Computed values

Compound & Method & Remark & Result \\
\hline
a-In$_2$O$_3$-SnO$_2$-SiO$_2$-GeO$_2$ (molar ratio 29.9:40.3:22.1:7.8) & r2SCAN+rVV10 & a learned potential made the glass; this method failed its lab check; its conductivities tend to be low & κ$_{AF}$ at 100 K 0.380 W/(m K); κ$_{AF}$ at 150 K 0.493 W/(m K); κ$_{AF}$ at 200 K 0.570 W/(m K); κ$_{AF}$ at 250 K 0.622 W/(m K); κ$_{AF}$ at 400 K 0.704 W/(m K); κ$_{AF}$ at 500 K 0.729 W/(m K) \\
a-Ge$_{42}$Se$_{30}$S$_{28}$ & r2SCAN+rVV10 & a learned potential made the glass; this method failed its lab check; its conductivities tend to be low & κ$_{AF}$ at 100 K 0.172 W/(m K); κ$_{AF}$ at 150 K 0.188 W/(m K); κ$_{AF}$ at 200 K 0.195 W/(m K); κ$_{AF}$ at 250 K 0.199 W/(m K); κ$_{AF}$ at 400 K 0.203 W/(m K); κ$_{AF}$ at 500 K 0.205 W/(m K) \\
a-SnO$_2$-In$_2$O$_3$-Ga$_2$O$_3$-Al$_2$O$_3$ (molar ratio 72.6:12.7:8.9:5.7) & r2SCAN+rVV10 & a learned potential made the glass; this method failed its lab check; its conductivities tend to be low & κ$_{AF}$ at 600 K 0.933 W/(m K) \\
a-ZrO$_2$-Ta$_2$O$_5$-TiO$_2$-Al$_2$O$_3$ (molar ratio 59.9:11.4:20.4:8.4) & r2SCAN+rVV10 & a learned potential made the glass; this method failed its lab check; its conductivities tend to be low & κ$_{AF}$ at 100 K 0.435 W/(m K); κ$_{AF}$ at 150 K 0.629 W/(m K); κ$_{AF}$ at 200 K 0.773 W/(m K); κ$_{AF}$ at 250 K 0.878 W/(m K); κ$_{AF}$ at 400 K 1.05 W/(m K); κ$_{AF}$ at 500 K 1.10 W/(m K) \\
a-Ta$_2$O$_5$-TiO$_2$-PbO (molar ratio 29.9:40.3:29.9) & r2SCAN+rVV10 & a learned potential made the glass; this method failed its lab check; its conductivities tend to be low & κ$_{AF}$ at 600 K 0.736 W/(m K) \\